Computed values

Compound	Space group	Functional	Remark	Result
CaAgMnCl6	P-31c	r2SCAN+U	-	electric field gradient Vzz at Mn -0.32 ×10²¹ V/m²; manganese electric field gradient (EFG) asymmetry parameter 0.00; magnitude of CQ(Mn) 2.57 MHz; position of the highest-frequency peak in the manganese NQR spectrum 0.772 MHz; electric field gradient Vzz at Cl 13.4 ×10²¹ V/m²; chlorine electric field gradient (EFG) asymmetry parameter 0.61
Ba8Bi5F	I-4	r2SCAN+rVV10	-	electric field gradient Vzz at F -0.93 ×10²¹ V/m²; fluorine electric field gradient (EFG) asymmetry parameter 0.00
CsK2OCl	P4/mbm	LDA	-	calculated band gap 0.7 eV
SrIn2Sn	P2_1/m	r²SCAN	-	electric field gradient Vzz at Sr 1.75 ×10²¹ V/m²; strontium electric field gradient (EFG) asymmetry parameter 0.27; magnitude of CQ(Sr) 12.9 MHz; position of the highest-frequency peak in the strontium NQR spectrum 2.13 MHz; electric field gradient Vzz at Sn 3.34 ×10²¹ V/m²; tin electric field gradient (EFG) asymmetry parameter 0.43
CaZnNiF6	P42nm	r2SCAN+U	-	heat of formation -3.0 eV per atom
NaTaO3/SrSnO3 heterostructure (substrate: GdScO3(001))	-	a dielectric-dependent hybrid with spin–orbit coupling	this method failed a lab check: barrier for electrons	CBO (second layer − the first layer) -0.139 eV
Cs2TeO4	Pnma	r²SCAN	-	minimum Te–O interatomic distance 1.82 angstrom; minimum Cs–O interatomic distance 2.90 angstrom
K4NdAc3S8	R-3m	r2SCAN+rVV10	-	energy separation between the two highest valence bands 0.00 eV
Pb15GdPS15	I4mm	HSEsol	-	crystallographic density Dx 7.64 g/cm³; energy above the lowest-energy combination of other phases 14 meV/atom
spinel CdIn2O4	Fd-3m	the study of doping limits (r2SCAN, against HSE06's band edges)	-	n-type doping limit below the CBM -1.41 eV; p-type Fermi-level pinning energy above the valence-band maximum 1.86 eV; lesser of the p-type doping limit above EV and the n-type doping limit below EC -1.41 eV
Zr2CrZn	P4/mmm	r²SCAN	-	perceptual lightness L* 77; CIE a* 1; b* 2; C* (CIELAB color) 2
Pt2NiAgCo8	P2/m	r²SCAN	-	net magnetic moment μ 1.4 Bohr magnetons per atom